Computed values

When Bi and Si on each other's sites in Bi$_{2}$Si$_{3}$O$_{9}$ in #176 (charge: 0) is calculated with r2SCAN, the formation energy of a close antisite pair is 2.70 eV.
We ran r2SCAN on Mg and Zn on each other's sites in Zn$_{3}$MgS$_{4}$ in #215 (charge: 0) and found that its formation energy of a close antisite pair is -0.04 eV.
We ran r2SCAN+rVV10 on Ba and Pd on each other's sites in PdBaS$_{2}$ in #63 (charge: 0) (remark: ends as another defect, in which an exchanged atom lies far from the site that it was given) and found that its formation energy of a close antisite pair is 2.39 eV.
We ran r2SCAN+U on Ba and Fe on each other's sites in cubic perovskite FeBaO$_{3}$ (charge: 0) (remark: ends as another defect, in which an exchanged atom lies far from the site that it was given) and found that its formation energy of a close antisite pair is 5.63 eV.
We ran r2SCAN on B and Co on each other's sites in Co$_{12}$YB$_{6}$ in #166 (charge: 0) and found that its formation energy of a close antisite pair is 2.29 eV.
We ran r2SCAN on Ge and Si on each other's sites in Ti$_{2}$Sc$_{2}$GeSi in #99 (charge: 0) and found that its formation energy of a close antisite pair is 0.00 eV.
We ran r2SCAN on Ta and V on each other's sites in MnVTa in #63 (charge: 0) and found that its formation energy of a close antisite pair is 0.36 eV.
We ran r2SCAN on In and Sn on each other's sites in Y3PtIn3Sn2 in P-62m (charge: 0) and found that its formation energy of a close antisite pair is 0.38 eV.